Simulation summary

When InK$_3$Cl$_4$ in Cmmm, orthorhombic is calculated with r²SCAN+rVV10 shifted to the HSE06 gap, the photon energy hν at the 1 per micron onset of direct absorption is 4.37 eV, the calculated absorption threshold measured from the band-gap energy is 0.08 eV, the photon energy hν at the 10 per micron onset of direct absorption is 4.53 eV, the optical absorption coefficient for vertical transitions at a wavelength of 589 nm is 0.00 per μm and the ideal solar cell efficiency for a 0.5 μm thick absorber with direct absorption only is 0.0 %.

We ran r²SCAN shifted to the HSE06 gap on HgAg$_2$Tl$_2$F$_6$ in C2/m, monoclinic and found that its photon energy hν at the 1 per micron onset of direct absorption is 3.48 eV, its calculated absorption threshold measured from the band-gap energy is 0.23 eV, its photon energy hν at the 10 per micron onset of direct absorption is 3.56 eV, its optical absorption coefficient for vertical transitions at a wavelength of 589 nm is 0.00 per μm and its ideal solar cell efficiency for a 0.5 μm thick absorber with direct absorption only is 1.2 %.